Simulation summary

At the r²SCAN level, monoclinic Rh₂MnTe₂Se₂ (space group C2/m) shows a bulk resistivity times mean free path along the axis where the product is largest of 345 ×10⁻¹⁶ Ω m². According to r²SCAN, orthorhombic Zn₂MgSSe₂ (space group Cmc2₁) has a volume of 22.8 Å³ per atom.